| formula | space group | method | remark | result |
|---|---|---|---|---|
| cubic Nb2VW | Fm-3m, #225 | r2SCAN | - | cell volume V 265.3 Å³; number of formula units Z 4 |
| trigonal AuGa2Ni | P3m1, #156 | PBEsol | - | unit cell volume (Z = 1) 59.93 Å³ |
| Ti2Ag3AuGa2 | P4mm | MACE-MPA-0 (machine-learned potential) | - | conventional cell volume (8 atoms) 136.8 Å³; volume per atom 17.10 Å³ |
| trigonal O6SnTeZn | P312, #149 | MACE-MPA-0 (machine-learned potential) | - | unit cell volume (Z = 1) 110.9 Å³ |
| K4Cu2Te2S | P-1 | r2SCAN | - | cell volume 579.4 Å³; number of formula units Z 2; volume per atom 32.19 Å³ |
| FeCo2S4 | Fd-3m | PBEsol | - | unit cell volume 764.6 Å³; number of atoms in the cell 56; volume per atom 13.65 Å³ |
| cubic InLi2Pd | F-43m, #216 | LDA | - | unit cell volume 244.3 Å³; number of atoms in the cell 16; volume per atom 15.27 Å³ |
| orthorhombic ordered Mg0.5Cd0.25Hg0.25S0.5Se0.5 | Pmm2, #25 | mBEEF | - | cell volume 207.3 Å³; number of atoms in the cell 8 |
| tetragonal BaCa2LaNi | P4/mmm, #123 | MACE-MPA-0 (machine-learned potential) | - | cell volume 185.7 Å³; number of atoms in the cell 5 |
| trigonal LiO4Ti3 | P-31m, #162 | r2SCAN | - | volume of the unit cell (Z = 2) 165.6 Å³; volume per atom 10.35 Å³ |
| ferruccite (sodium tetrafluoroborate) | - | r²SCAN+rVV10 | - | cell volume 270.5 Å³; number of formula units Z 4; volume per atom 11.27 Å³ |
| tetragonal NbPt3 | I4/mmm, #139 | PET-OMat-S (machine-learned potential) | - | volume of the unit cell (Z = 2) 127.6 Å³ |
| tetragonal C2N2Zn | I-42d, #122 | MACE-MPA-0+D3(BJ) (machine-learned potential) | doubtful: it relaxed to a cell whose proportions differ from the given one's by over 8% | volume of the unit cell (40 atoms) 783.9 Å³ |
| antifluorite lithium sulfide | Fm-3m, #225 | revPBE | - | volume of the unit cell 192.3 Å³; number of atoms in the cell 12; volume per atom 16.02 Å³ |
| trigonal Nb3S4Se4Ti | P3m1, #156 | r²SCAN+D3(BJ)-ATM | - | conventional cell volume 254.7 Å³; number of formula units Z 1; volume per atom 21.22 Å³ |
| KO4I | I41/a | PBE | - | volume of the conventional unit cell (24 atoms) 453.0 Å³ |
| triclinic Br3ClI4Se4 | P1, #1 | r²SCAN+D3(BJ) | - | unit-cell volume 442.4 Å³; number of formula units Z 1; volume per atom 36.87 Å³ |
| monoclinic CdTe3Zn2 | Cc, #9 | bond-order (force field) | - | unit cell volume (24 atoms) 706.5 Å³; volume per atom 29.44 Å³ |
| trigonal GeO8SnTi2 | P3, #143 | PBEsol | - | volume of the conventional unit cell 276.0 Å³; number of formula units Z 1; volume per atom 23.00 Å³ |
| tetragonal SbSeTh | P4/nmm, #129 | r2SCAN | - | volume of the unit cell 161.5 Å³; number of atoms in the cell 6 |
| trigonal ordered Ga0.25Al0.75As0.75Sb0.25 | P3m1, #156 | LDA | - | unit-cell volume 190.2 Å³; number of atoms in the cell 8 |
| rhombohedral Ni4O5Pd | R-3m, #166 | r²SCAN+U | - | unit cell volume (hexagonal axes) 288.0 Å³; number of atoms in the cell 30 |
| rhombohedral scandium oxide | R3m, #160 | rigid-ion Morse (force field) | - | unit-cell volume (hexagonal axes) 189.8 Å³; number of formula units Z 3 |
| monoclinic ordered Cs1.5K0.5ScInO4 | C2/m, #12 | PBEsol | - | unit cell volume 506.7 Å³; number of atoms in the cell 32 |